formula; method; remark; gate threshold voltage shift [V]; additional thickness [Å]; energy difference ΔE per cation relative to the parent oxide crystal [eV]
a-SiO₂/largely crystalline HfO₂ stack with a dipole layer of 75% Ac/25% Ce oxide; r2SCAN; a learned potential made the glass; -0.518; 3.265; -0.410
a-SiO₂/largely crystalline HfO₂ stack with a dipole layer of 75% Ta/25% Sr oxide; r2SCAN; a learned potential made the glass; -0.465; 3.090; -0.347